Calculated properties

Formula & Symmetry & Case & Method & Result \\
\hline
cubic AlIrFeTa & F-43m, No. 216 & - & DFT-r2SCAN & nearest neighbours (Fe–Al) 2.65 Å; nearest neighbours (Ta–Fe) 2.65 Å; nearest neighbours (Ta–Ir) 2.65 Å \\
rhombohedral LuNaPoTe & R3m, No. 160 & 1 + 1 superlattice & DFT-PBEsol & volume 30.9 Å³ per atom \\
rhombohedral CuK₅Sb₂ & R-3m, No. 166 & mobile holes (h⁺) & HSE06 + spin-orbit coupling & Seebeck coefficient at 900 K (doping 1e+18 per cm³) 716 μV/K; Seebeck coefficient at 900 K (doping 1e+19 per cm³) 522 μV/K; Seebeck coefficient at 900 K (doping 1e+20 per cm³) 328 μV/K; Seebeck coefficient at 900 K (doping 1e+21 per cm³) 155 μV/K \\
monoclinic GaInBr₃ & P2₁/c, No. 14 & - & r2SCAN+rVV10 & field gradient Vzz (In) 2.80 ×10²¹ V/m²; field gradient's asymmetry (In) 0.74; quadrupole coupling size (In) 52.3 MHz; highest NQR line (In) 8.31 MHz; field gradient Vzz (Ga) -9.16 ×10²¹ V/m²; field gradient's asymmetry (Ga) 0.17 \\
hexagonal NaRbS & P-6m2, No. 187 & - & r2SCANh & computed smallest direct gap 2.916 eV \\
monoclinic PaAt₄ & C2/m, No. 12 & - & r2SCAN+rVV10 & net magnetic moment 0.00 μB per atom \\
C26H30N12O8 & P-1 & - & r2SCAN+rVV10 & distance to the next valence band 0.00 eV \\
Ag3OsF8 & P2 & - & DFT-HSE06 & computed band gap 1.46 eV \\